* BaSrPb2O6 (space group Pmc21): DFT (r2SCAN) net magnetic moment μ 0.00 μ_B/atom
* Sn5Te6 (space group R-3m): optB86b-vdW net magnetic moment μ 0.00 μ_B/atom
* Ru<sub>4</sub>Ag<sub>3</sub>InCo<sub>2</sub> (space group Amm2, #38), lattice fixed to that of Co<sub>2</sub>InAg<sub>3</sub>Cu<sub>4</sub>: HISS net magnetic moment μ 1.23 μ_B/atom
* full-Heusler ZrCo2Ga (space group Fm-3m), -1% biaxial strain in the (001) plane: DFT (PBEsol) net magnetic moment μ 0.24 μ_B/atom
* InTi<sub>2</sub>HfC (space group P4/mmm, #123): DFT (r2SCAN) net magnetic moment μ 0.09 μ_B/atom
* V<sub>5</sub>S<sub>8</sub> (space group C2/m, #12): hybrid DFT (HSE06) net magnetic moment μ 0.69 μ_B/atom
* Rh2O3(II)-type Fe2O3 (space group Pbcn): hybrid DFT (HSE06) net magnetic moment μ 2.00 μ_B/atom [measured: Fe2O3 (γ, defect spinel, Fd-3m): saturation moment per atom = 0.5 μB]
* Cr<sub>2</sub>ThGe<sub>2</sub> (space group I4/mmm, #139), P = 7.5 GPa: optB86b-vdW net magnetic moment μ 0.00 μ_B/atom
* CoLi<sub>4</sub>SiO<sub>6</sub> (space group C2, #5): r2SCAN+U net magnetic moment μ 0.08 μ_B/atom
* TiSc<sub>2</sub>S<sub>5</sub> (space group C2/m, #12): rev-vdW-DF2 net magnetic moment μ 0.00 μ_B/atom
* GdSeI (space group Pmmn, #59): r2SCAN+rVV10 net magnetic moment μ 0.00 μ_B/atom
* AgIrCl2F4 (space group C2/m): DFT (r2SCAN) net magnetic moment μ 0.25 μ_B/atom
* Co<sub>6</sub>Nb<sub>2</sub>Ta<sub>5</sub> (space group R-3m, #166): DFT (r2SCAN) net magnetic moment μ 0.00 μ_B/atom
* CrTiAg<sub>2</sub>S<sub>4</sub> (space group P2/m, #10): hybrid DFT (HSE06) (remark: doubtful) net magnetic moment μ 0.25 μ_B/atom
* Ni<sub>3</sub>CoMn<sub>2</sub> (space group Cmmm, #65): DFT (PBEsol) net magnetic moment μ 1.35 μ_B/atom
* SnCrMg<sub>30</sub>O<sub>32</sub> (space group P4/mmm, #123): r2SCAN+U net magnetic moment μ 0.00 μ_B/atom
* Fe<sub>64</sub>MnSi<sub>63</sub> (space group Pm-3m, #221): DFT (r2SCAN) net magnetic moment μ 0.03 μ_B/atom
* InRb<sub>2</sub>CsAs<sub>2</sub> (space group Ibam, #72): r2SCAN+rVV10 net magnetic moment μ 0.00 μ_B/atom
* Zr<sub>19</sub>Te<sub>21</sub> (space group P31m, #157): DFT (r2SCAN) net magnetic moment μ 0.00 μ_B/atom
* Ru2FeAl (space group Fm-3m), +1.6% biaxial strain in the (110) plane, other dimensions held: hybrid DFT (HSE06) (remark: not the ground state) net magnetic moment μ 0.81 μ_B/atom
* RbLiCoI4 (space group P21/m): r2SCAN+U+rVV10 net magnetic moment μ 0.00 μ_B/atom
* Fe<sub>2</sub>TaAs<sub>3</sub> (space group Pmn2<sub>1</sub>, #31): r2SCAN+rVV10 net magnetic moment μ 0.12 μ_B/atom
* RuSnPd<sub>2</sub>Te<sub>6</sub> (space group P2<sub>1</sub>/m, #11): r2SCAN+rVV10 net magnetic moment μ 0.00 μ_B/atom
* Hf<sub>2</sub>(OH)<sub>2</sub>C (space group R-3m, #166): r2SCAN+D4 net magnetic moment μ 0.00 μ_B/atom
* CuCoAlO4 (space group P4122): r2SCAN+U net magnetic moment μ 0.00 μ_B/atom
* Ru<sub>4</sub>FeZr (space group F-43m, #216): DFT (r2SCAN) net magnetic moment μ 0.96 μ_B/atom
* NiVLa<sub>2</sub>O<sub>6</sub> (space group R-3, #148), (0001) in-plane biaxial strain of +0.5%: DFT (r2SCAN) (remark: not the ground state) net magnetic moment μ 0.30 μ_B/atom
* Ni<sub>3</sub>PtFe<sub>2</sub> (space group P4/mmm, #123): TM net magnetic moment μ 1.26 μ_B/atom
* Ni<sub>3</sub>HfB<sub>2</sub> (space group P6/mmm, #191): DFT (r2SCAN) net magnetic moment μ 0.18 μ_B/atom
* TiAu4 (space group Pnma): DFT (r2SCAN) net magnetic moment μ 0.00 μ_B/atom
* Al<sub>5</sub>GaFe<sub>6</sub> (space group Cmmm, #65): DFT (r2SCAN) net magnetic moment μ 0.00 μ_B/atom
* Sc4B3Bi (space group Pcca): DFT (r2SCAN) (remark: the magnetic order is undecided) net magnetic moment μ 0.07 μ_B/atom